First-principles data

LaSi2 (lanthanum disilicide) in P6/mmm
functional: r2SCAN
cell volume: 65.10 Å³
number of formula units Z: 1